crystal	symmetry	functional	450 nm reflectance [%]	550 nm reflectance [%]	633 nm reflectance [%]	650 nm reflectance [%]
orthorhombic Nd2Ir3Ge5	No. 72	r²SCAN	43	42	44	44
TiV2C	Cmcm	r²SCAN	52	50	51	51
tetragonal ZrNb2W	No. 123	r²SCAN	56	57	62	62
tetragonal Sc2MgH2	No. 139	r²SCAN	50	60	61	61
hexagonal Ir6Ga3Sn2B2	No. 189	r²SCAN	42	47	47	47
monoclinic Ca2ScHfSb4	No. 10	r2SCAN+rVV10	29	35	44	44
Mg2IrAl	P63/mmc	r²SCAN	56	47	40	39
HfNi6Ge4	P-6m2	r²SCAN	45	51	52	52
Pr2Bi	I4/mmm	r2SCAN+rVV10	41	44	40	39
tetragonal Pt12Cu3Al	No. 123	r²SCAN	64	70	73	73
hexagonal La3IrGa3Ge2	No. 189	r²SCAN	52	53	50	51
tetragonal BaPdAgSb2	No. 129	r2SCAN+rVV10	40	35	45	50
rhombohedral Mg4AgZn3	No. 166	r²SCAN	81	86	89	89
tetragonal Nb14MoPd	No. 123	r²SCAN	58	64	67	68
Rh2ZrGa	I4/mmm	r²SCAN	47	49	46	46
hexagonal Y3Pd2PtIn3	No. 189	r²SCAN	50	48	50	50